DFT results

Within r²SCAN, NbPd8 in I4/mmm is found to have a plasma frequency ω$_p$ of 4.8 eV, a ⟨v_F²⟩^(1/2) of 0.46 ×10⁶ m/s, a ħω_ln of 14 meV, a ħω̄_2 of 16 meV, a λ⟨ω²⟩ of 45 meV² and a λ-weighted median phonon energy of 15 meV.

Tl$_3$Mn$_2$Se$_4$ in C2/c was studied in r²SCAN+rVV10, where its bandgap calculated with spin–orbit coupling (SOC) equals 0.00 eV.